Simulation summary

B2 TiCo (space group Pm-3m) by GGA-PBE -> volume of the conventional unit cell (Z = 1) 26.49 Å³
Be2SnPbSb4 (space group I-4) by vdW-DF3-opt1 -> volume of the conventional unit cell (16 atoms) 448.5 Å³
rock-salt sodium bromide (space group Fm-3m) by MACE-MPA-0 (machine-learned potential) -> volume of the conventional unit cell (8 atoms) 220.7 Å³, volume per atom 27.59 Å³
VNiF (space group R3m) by PET-OMAD-S (machine-learned potential) -> volume of the conventional unit cell (hexagonal axes) 98.95 Å³, number of formula units Z 3
Al2PtRh (space group Cmmm) by r²SCAN+SOC -> volume of the conventional unit cell 110.4 Å³, number of atoms in the cell 8
Hg3SbAs2P3 (space group Cm) by optB88-vdW -> volume of the conventional unit cell (18 atoms) 501.9 Å³, volume per atom 27.89 Å³
MoVTi4 (space group Amm2) by HSE -> volume of the conventional unit cell (Z = 2) 193.5 Å³
AuPdCa2 (space group Immm) by r²SCAN -> volume of the conventional unit cell (Z = 2) 180.4 Å³, volume per atom 22.55 Å³
Cs2LiF3 (space group C2/m) by r²SCAN -> volume of the conventional unit cell 494.9 Å³, number of formula units Z 4
In2PSb (space group P-4m2) by SCAN -> volume of the conventional unit cell 119.0 Å³, number of formula units Z 1
InLiRbCsH6 (space group P3m1) by r²SCAN+SOC -> volume of the conventional unit cell 171.2 Å³, number of formula units Z 1
Ni4CuO5 (space group I4/m) by GGA-PBE -> volume of the conventional unit cell (20 atoms) 187.6 Å³
Hg7SrRb16F32 (space group P4/mmm) by r²SCAN -> volume of the conventional unit cell (56 atoms) 1165 Å³
InAu2Ag5 (space group Pbam) by r²SCAN -> volume of the conventional unit cell 285.3 Å³, number of atoms in the cell 16, volume per atom 17.83 Å³
AcAlF6 (space group R-3m) by r²SCAN+rVV10 -> volume of the conventional unit cell (hexagonal axes, 24 atoms) 289.9 Å³
Fe5B2 (space group C2/c) by GGA-PBE -> volume of the conventional unit cell 269.6 Å³, number of formula units Z 4
Zn2CdMg2S5 (space group Cmc21) by r²SCAN -> volume of the conventional unit cell 875.6 Å³, number of formula units Z 4
MoAsP (space group P2/c) by PET-MAD-S 1.6 (machine-learned potential) -> volume of the conventional unit cell (Z = 8) 384.4 Å³
Na2MnSiO4 (sodium manganese silicate) (space group Pc) by r²SCAN -> volume of the conventional unit cell (Z = 2) 208.2 Å³
PdCaH6 (space group R-3m) by r²SCAN -> volume of the conventional unit cell (hexagonal axes) 220.7 Å³, number of atoms in the cell 24
Ni2Mg2Ca (space group I4/mmm) by r²SCAN -> volume of the conventional unit cell (Z = 2) 189.0 Å³
Te2MoO9 (space group P-3m1) by GGA-PBEsol -> volume of the conventional unit cell (Z = 1) 162.1 Å³
AlIn2BP4 (space group Amm2) by r²SCAN -> volume of the conventional unit cell (Z = 2) 328.0 Å³
B2 TiRu (space group Pm-3m) by DFT-LDA -> volume of the conventional unit cell 27.56 Å³, number of formula units Z 1
Fr5Sb2Br12 (space group C2/m) by r²SCAN+rVV10 -> volume of the conventional unit cell (38 atoms) 1878 Å³
CrSb2O6 (space group P42/mnm) by PET-OMat-S (machine-learned potential) -> volume of the conventional unit cell 218.1 Å³, number of formula units Z 2
MnHgKBr5 (space group C2/c) by r²SCAN+U+rVV10 -> volume of the conventional unit cell (Z = 4) 1030 Å³
3R-niobium diselenide by r²SCAN+D3(BJ) -> volume of the conventional unit cell (hexagonal axes) 197.8 Å³, number of atoms in the cell 9
SiC7 (space group P-43m) by revTPSS -> volume of the conventional unit cell 54.91 Å³, number of formula units Z 1, volume per atom 6.864 Å³
Rb2SrC2O6 (space group R-3m) by r²SCAN -> volume of the conventional unit cell (hexagonal axes, 33 atoms) 522.4 Å³
In3GaAs2PSb (space group Pm) by BEEF-vdW -> volume of the conventional unit cell 236.5 Å³, number of atoms in the cell 8
ZnPbS2 (space group Pmn21) by optPBE-vdW -> volume of the conventional unit cell (Z = 2) 205.9 Å³, volume per atom 25.73 Å³